crystal	space group	case	method	highest power factor over relaxation time (300 K) [×10¹⁰ W/(m K² s)]	highest power factor over relaxation time (600 K) [×10¹⁰ W/(m K² s)]	highest power factor over relaxation time (900 K) [×10¹⁰ W/(m K² s)]
Na$_{2}$BO$_{2}$(OH)	Pnma, no. 62	n-type carriers	r2SCAN + spin-orbit coupling	3.1	8.6	16